Fr$_{2}$NpO$_{2}$Br$_{4}$ (P2$_{1}$/c) by HSE06 → calculated band gap 2.8 eV